First-principles data

Within r2SCAN+D3, half-Heusler HoNiSb is found to have a formation energy of -1.03 eV/atom. K3NaV2O7 (C2/m, No. 12) was studied in r2SCAN, where its formation energy equals -2.47 eV/atom. Within HSE06, Y2NS (P63/mmc) (remark: doubtful: it includes the strain energy of another functional's geometry) is found to have a formation energy of -1.99 eV/atom. Within r2SCAN, Co3In7 (Im-3m, No. 229) is found to have a formation energy of 0.04 eV/atom. Mn3CoNiB5 (Cmcm) was studied in r2SCAN, where its formation energy equals -0.34 eV/atom. Within HSE06, ZnCdN12 (P1, No. 1) is found to have a formation energy of 0.52 eV/atom. Within r2SCAN, ScZrIn2 (P4/mmm, No. 123) is found to have a formation energy of -0.49 eV/atom. Within r2SCAN, TaNb2C3 (R3m, No. 160) is found to have a formation energy of -0.66 eV/atom. Within r2SCAN, Ti2MnVPt4 (Cmmm) is found to have a formation energy of -0.84 eV/atom. Sc6Rh2Al (Immm) was studied in r2SCAN, where its formation energy equals -0.61 eV/atom. SmAgF4 (I4_1/amd, No. 141) was studied in r2SCAN, where its formation energy equals -3.33 eV/atom. Within r2SCAN, Co3Pt4Ni (I4/mmm, No. 139) is found to have a formation energy of -0.15 eV/atom. Zr3Ru3SiP2 (P-62m, No. 189) was studied in r2SCAN, where its formation energy equals -1.19 eV/atom. Ca2Pd4AlGe3 (P-4m2) was studied in r2SCAN, where its formation energy equals -0.75 eV/atom. KPu2S3 (P6_3/mmc, No. 194) was studied in r2SCAN+rVV10, where its formation energy equals -2.01 eV/atom. TaMoC (P4/nmm, No. 129) was studied in revTPSS, where its formation energy equals -0.47 eV/atom.